First-principles data

Within PBE+U, CsCoZn₃F₉ (#188) is found to have a unit-cell volume of 546.6 Å³, a number of formula units Z of 2 and a volume per atom of 19.52 Å³.

YHfCoNi (#26) was studied in PET-MAD-S 1.6 (machine-learned potential), where its unit-cell volume (Z = 2) equals 140.6 Å³ and its volume per atom equals 17.58 Å³.

Within r2SCAN+rVV10, MoVSe₄ (#187) is found to have a unit-cell volume (Z = 1) of 123.6 Å³ and a volume per atom of 20.60 Å³.

fluorite-type copper dialuminide was studied in r2SCAN+rVV10, where its unit-cell volume (Z = 4) equals 187.4 Å³.

KBa₂BiO₅ (#71) was studied in MACE-MPA-0 (machine-learned potential), where its unit-cell volume (18 atoms) equals 357.7 Å³.

C₈H₁₂CaN₂O₈ (#14) was studied in r2SCAN+rVV10, where its unit-cell volume (62 atoms) equals 540.0 Å³ and its volume per atom equals 8.710 Å³.

TiIrBe2 (Fm-3m) was studied in r²SCAN, where its unit-cell volume equals 181.1 Å³, its number of formula units Z equals 4 and its volume per atom equals 11.32 Å³.

Within HSE, gallium(III) antimonide is found to have a unit-cell volume (Z = 4) of 231.4 Å³.

Within r2SCAN+rVV10, Li2Zn(CO3)2 (P-1) is found to have a unit-cell volume (11 atoms) of 101.2 Å³ and a volume per atom of 9.200 Å³.

Within GGA-PBEsol, rock-salt HgSe (Fm-3m) is found to have a unit-cell volume of 183.4 Å³ and a number of formula units Z of 4.

HgZn₃Te₄ (#121) was studied in vdW-DF3-opt1, where its unit-cell volume equals 470.3 Å³ and its number of atoms in the cell equals 16.

Ba₂Mg₄CoPt (#6) was studied in MACE-MPA-0 (machine-learned potential), where its unit-cell volume (24 atoms) equals 645.1 Å³.

Within HSE06+D3, Bi2O2IBr (P4/nmm) is found to have a unit-cell volume of 259.7 Å³ and a number of formula units Z of 2.

CsCl-type rubidium fluoride was studied in PBE+D3(BJ), where its unit-cell volume (Z = 1) equals 39.93 Å³.

Within HSE, Ta₄V₄Pd (#8) is found to have a unit-cell volume (18 atoms) of 279.4 Å³.

Within MACE-MPA-0 (machine-learned potential), HfTi₂Si₂ (#127) is found to have a unit-cell volume of 161.0 Å³ and a number of atoms in the cell of 10.